Simulation summary

* trigonal Sc₂O₂S (space group P-3m1, No. 164): DFT-r2SCAN shear modulus 80.4 GPa, Young's modulus 204 GPa, Poisson ratio 0.27, density 3.78 g/cm³, hydrostatic bulk modulus 149 GPa, universal anisotropy index 0.32
* tetragonal LaRuIrP₂ (space group I-4m2, No. 119): DFT-PBEsol lowest optical phonon at the zone centre (negative if imaginary) 80.99 cm⁻¹
* monoclinic Zr₃TiGe₄O₁₂ (space group Pm, No. 6): DFT-r2SCAN shear modulus 42 GPa, Young's modulus 113 GPa
* monoclinic Sr₃IrZn₃ (space group C2/m, No. 12): DFT-r2SCAN elastic constant (C11) 44.7 GPa, elastic constant (C12) 25.0 GPa, elastic constant (C13) 21.0 GPa, elastic constant (C22) 57.3 GPa, elastic constant (C23) 35.3 GPa, elastic constant (C33) 67.7 GPa